Calculated properties

Ni(VO)2(PO4)2 [P21/c], (010) surface, ending in P over NiO4, from the bulk band edges / HSE06 / surface IP: 7.63 eV
FeSi64 [P-43m], (110) surface, ending in 16 Si over FeSi16, from the bulk band edges / r²SCAN / surface IP: 5.05 eV